Formula  Theory  Remark  Minimum thermal conductivity at 300 K (Cahill-Pohl model) [W/m·K]  High-temperature k_min from the Cahill model [W/m·K]  Longitudinal elastic wave speed [km/s]  Shear sound velocity [km/s]
amorphous Si-Ca-O (cation ratio Si:Ca = 95:5)  r2SCAN+rVV10  a learned potential made the glass  1.0  1.2  5.81  3.43
amorphous lanthanum zirconium yttrium tantalum oxide (La0.31Zr0.31Y0.2Ta0.18O1.835)  r2SCAN+rVV10  a learned potential made the glass  0.87  0.96  4.98  2.59
amorphous Si22.3O55.6Li22.1  r2SCAN+rVV10  a learned potential made the glass  1.2  1.4  5.99  3.44
amorphous B₀.₄₆H₀.₂₉C₀.₁₅N₀.₁ (density 1.851 g/cm³)  r2SCAN+rVV10  a learned potential made the glass  1.8  3.0  9.61  5.55
amorphous indium tin silicon oxide (In0.54Sn0.4Si0.06O1.73)  r2SCAN+rVV10  a learned potential made the glass  0.91  1.0  5.09  2.53
amorphous Te-Sb-Ge-Sn (27 at.% Sb, 22 at.% Ge and 15 at.% Sn, balance Te)  r2SCAN+rVV10  a learned potential made the glass; its conductivities tend to be high  0.30  0.30  2.61  1.43
amorphous Sn75Ga16In9 oxide  r2SCAN+rVV10  a learned potential made the glass  0.94  1.1  5.18  2.68
amorphous Te-As-Se-Sb (28 at.% As, 24 at.% Se and 8 at.% Sb, balance Te)  r2SCAN+rVV10  a learned potential made the glass; its conductivities tend to be high  0.25  0.25  2.21  1.17
amorphous Al38Sn35In27 oxide  r2SCAN+rVV10  a learned potential made the glass  1.1  1.2  5.68  2.94
amorphous Te-Ge-Se-Si (28 at.% Ge, 26 at.% Se and 17 at.% Si, balance Te)  r2SCAN+rVV10  a learned potential made the glass; its conductivities tend to be high  0.30  0.31  2.58  1.42
amorphous tantalum zirconium titanium oxide (Ta0.64Zr0.2Ti0.16O2.32)  r2SCAN+rVV10  a learned potential made the glass  0.87  0.96  4.61  2.47
amorphous In48Ga28Zn24 oxide  r2SCAN+rVV10  a learned potential made the glass  0.92  1.0  4.99  2.52
amorphous aluminum titanium tellurium oxide (Al0.35Ti0.07Te0.58O1.825)  r2SCAN+rVV10  a learned potential made the glass  0.73  0.78  3.92  2.21
amorphous (Hf0.78Si0.22)O2  r2SCAN+rVV10  a learned potential made the glass  0.88  0.97  4.53  2.47
amorphous Nb-La-Ta-Si-O (cation ratio Nb:La:Ta:Si = 78:8:8:6)  r2SCAN+rVV10  a learned potential made the glass  0.78  0.84  4.31  2.38
amorphous IGTO (In:Sn:Ga = 77:17:6)  r2SCAN+rVV10  a learned potential made the glass  0.88  0.97  4.80  2.45